DFT results

| Compound | Space group | Method | Result |
|---|---|---|---|
| In2MgBa5 | I4/mcm, tetragonal | DFT (r2SCAN) | energy above hull 53 meV/atom; cohesive energy 2.40 eV/atom; states at Fermi level 0.79 per eV per atom; unenhanced Sommerfeld coefficient 14.96 mJ/(mol K²); density 4.07 g/cm³ |
| VNb3Te8 | P-6m2, hexagonal | r2SCAN+rVV10 | energy above hull 38 meV/atom; cohesive energy 4.28 eV/atom; states at Fermi level 0.41 per eV per atom; unenhanced Sommerfeld coefficient 11.8 mJ/(mol K²); density 6.91 g/cm³; formation energy with spin-orbit coupling -0.504 eV/atom |